Computed values

Task: estimate the AMSET without the carriers' screening of phonons (r²SCAN's bands fitted to HSE06's, with spin-orbit coupling) result for NaInSn2 (No. 19).
Answer: thermoelectric power from AMSET for 10¹⁹ holes/cm³ at 300 K 297 μV K⁻¹, inverse hole lifetime due to polar phonons in the impurity-free crystal at 300 K 16.4 per ps, ratio of POP to total scattering rate for holes in the pristine crystal at T = 300 K 89 % and σ (p = 10¹⁹ cm⁻³, 300 K, AMSET) 247 S/cm